DFT results

Within r2SCAN+rVV10, Rb2Tb2PuS6 [C2/m] is found to have a sizes of spin moments without 4f moments (with spin-orbit coupling, Pu) of 3.86 μB.